r2SCAN+rVV10 gives two-layer SnSe2 (remark: this method failed a lab check: work of separation) an ideal work of separation of 0.262 J m-2. r2SCAN+rVV10 gives Fm-3m Cu(111) on P42/m La2Pd2O5(100) (remark: this method failed a lab check: work of separation) a work of separation W_sep of 1.09 J m-2. r2SCAN+rVV10 predicts that BaAg5(0001) covered by CuAu3(111) has a work of separation W_sep of 2.39 J m-2, a shortest distance across the interface of 2.77 Å and a work function difference (CuAu3 minus BaAg5) of 0.88 eV. r2SCAN+rVV10 predicts that Cmcm La3TaO7(100) on P4/nmm SrTiN2(001) has a work of separation W_sep of 0.99 J m-2, a shortest distance across the interface of 2.51 Å and an interfacial dipole of -0.89 eV. r2SCAN+rVV10 predicts that the Cu(111)–Al-terminated Ti2AlC(0001) interface (remark: this method failed its lab check) has a work of separation W_sep of 3.21 J m-2, an adhesion work (no more than twice the surface energy of the metal) of 3.21 J m-2 and an equilibrium wetting angle θ_eq of 43 deg. r2SCAN+rVV10 predicts that GaSb(110) covered by ZrB12(110) (remark: this method failed a lab check: work of separation) has a work of separation W_sep of 1.67 J m-2. r2SCAN+rVV10 gives TiSi(001) covered by Zr3AlN(010) a work of separation W_sep of 3.02 J m-2, a shortest distance across the interface of 2.55 Å and a work function difference (Zr3AlN minus TiSi) of 0.04 eV. r2SCAN+rVV10 gives HfSe3(001) covered by MoO3(100) a work of separation W_sep of 0.28 J m-2, a shortest distance across the interface of 3.24 Å and an interfacial dipole of 1.35 eV.